DFT results

TlBa2BiO6 (P21/c) by r²SCAN -> unit cell volume (20 atoms) 317.6 Å³
CsRb7Au8 intermetallic (R-3m, rhombohedral) by r²SCAN -> unit cell volume (hexagonal axes) 2056 Å³, number of formula units Z 3
GaSnNO4 (Pmn21, orthorhombic) by r²SCAN+rVV10 -> unit cell volume 869.4 Å³, number of atoms in the cell 70
La4Ni3PtSn2 intermetallic (Cm, monoclinic) by GGA-PBEsol -> unit cell volume (20 atoms) 452.9 Å³
Sr2Ca2Bi2O (strontium calcium bismuth oxide) (I4/mmm, tetragonal) by r²SCAN+rVV10 -> unit cell volume 396.2 Å³, number of atoms in the cell 14
NaAlP2S6 (Fdd2, orthorhombic) by r²SCAN -> unit cell volume (80 atoms) 1886 Å³
SmMnSbO (P4/nmm, tetragonal) by r²SCAN -> unit cell volume (8 atoms) 163.0 Å³
CoAgAl2 (P4mm) by MACE-MPA-0 (machine-learned potential) -> unit cell volume (Z = 1) 57.71 Å³